{"formula": "Nb₂VS₆", "sg": "P-31m", "xc": "r2SCAN+D3(BJ)", "unit cell volume [Å³]": 171.3, "number of atoms in the cell": 9}
{"formula": "Au5AgSb", "sg": "P4/mmm", "xc": "PET-MAD-S 1.6 (machine-learned potential)", "unit cell volume [Å³]": 138.8, "number of formula units Z": 1, "volume per atom [Å³]": 19.83}
{"formula": "LaRhGe₃", "sg": "I4mm", "xc": "MACE-MPA-0 (machine-learned potential)", "unit cell volume (10 atoms) [Å³]": 202.6}
{"formula": "CoAsO₄", "sg": "I-4", "xc": "r2SCAN+U", "unit cell volume [Å³]": 198.6, "number of formula units Z": 2}
{"formula": "Hf₁₅SnO₃₂", "sg": "Im-3m", "xc": "r2SCAN", "unit cell volume [Å³]": 1024, "number of formula units Z": 2, "volume per atom [Å³]": 10.67}
{"formula": "altaite (PbTe)", "xc": "rev-vdW-DF2", "unit cell volume [Å³]": 287.7, "number of formula units Z": 4}
{"formula": "Ge₃Te₄", "sg": "R-3m", "xc": "LDA", "unit cell volume (hexagonal axes, 21 atoms) [Å³]": 554.1}
{"formula": "ZnZrO₃", "sg": "R3c", "xc": "PBEsol", "unit cell volume (hexagonal axes, 30 atoms) [Å³]": 348.4, "volume per atom [Å³]": 11.61}